Computed values

formula & space group & theory & remark & result \\
\hline
YHf$_{3}$N$_{4}$ & P6$_{3}$/mmc & DFT-PBEsol & - & volume of the conventional unit cell (Z = 2) 192.0 Å³ \\
3R graphite (carbon) & - & r2SCAN+rVV10 & - & volume of the conventional unit cell (hexagonal axes, 6 atoms) 52.42 Å³; volume per atom 8.736 Å³ \\
Mn$_{3}$SiGe & R-3m & DFT (r2SCAN) & - & volume of the conventional unit cell (hexagonal axes, 30 atoms) 432.2 Å³ \\
Sb$_{3}$B$_{5}$N$_{8}$ & P3m1 & r2SCAN+D3(BJ) & - & volume of the conventional unit cell (Z = 1) 187.1 Å³ \\
Mg2Cd3ZnO6 & P2/m & SevenNet-l3i5 (machine-learned potential) & - & volume of the conventional unit cell (Z = 1) 148.3 Å³ \\
CaTl$_{2}$Br$_{4}$ & C2/m & DFT (LDA) & doubtful: it relaxed to a cell whose proportions differ from the given one's by over 8% & volume of the conventional unit cell 433.0 Å³; number of formula units Z 2 \\
hcp Sn & P63/mmc & PET-OMat-S (machine-learned potential) & - & volume of the conventional unit cell (2 atoms) 55.68 Å³; volume per atom 27.84 Å³ \\
CuAuO2 & R-3m & RPBE & - & volume of the conventional unit cell (hexagonal axes) 183.9 Å³; number of formula units Z 3; volume per atom 15.33 Å³ \\
LiSr$_{2}$RuO$_{6}$ & I4/m & DFT (LDA) & doubtful & volume of the conventional unit cell 224.9 Å³; number of atoms in the cell 20 \\
In$_{4}$HgTe$_{3}$ & Fmmm & DFT-PBEsol & - & volume of the conventional unit cell 924.5 Å³; number of atoms in the cell 32 \\
TlBr2I & C2/m & DFT (LDA) & - & volume of the conventional unit cell (8 atoms) 259.3 Å³; volume per atom 32.41 Å³ \\
wurtzite BP & P63mc & PBE+D3 & - & volume of the conventional unit cell (4 atoms) 47.41 Å³ \\
CoPdAs$_{6}$ & C2/m & DFT-PBEsol & - & volume of the conventional unit cell (32 atoms) 589.7 Å³; volume per atom 18.43 Å³ \\
RhSn2 & Fm-3m & vdW-DF-cx & - & volume of the conventional unit cell (Z = 4) 254.2 Å³; volume per atom 21.18 Å³ \\
ordered Rb$_{2}$Se$_{0.25}$S$_{0.25}$Te$_{0.5}$ & P2/m & DFT-PBEsol & - & volume of the conventional unit cell 535.7 Å³; number of atoms in the cell 12 \\
ThTcH4 & P-6m2 & DFT (r2SCAN) & - & volume of the conventional unit cell (Z = 1) 60.30 Å³ \\